Simulation summary

When CaSmCuO3Cl (space group P4/nmm, #129) is calculated with r²SCAN, the K/μ is 1.68, the longitudinal wave velocity is 5.19 km/s, the sound velocity v_T (shear mode) is 2.99 km/s, the mean sound velocity v_m is 3.32 km/s, the Debye temperature T_D is 405 K and the minimum lattice thermal conductivity κ_min is 1.0 W m⁻¹ K⁻¹.